Simulation summary

CaC2As2 [Pm]; r2SCAN; volume of the unit cell 1060 Å³; number of atoms in the cell 60; volume per atom 17.67 Å³
Sc3Li2P3S [R3m]; r2SCAN; unit cell volume (hexagonal axes) 949.3 Å³; number of atoms in the cell 54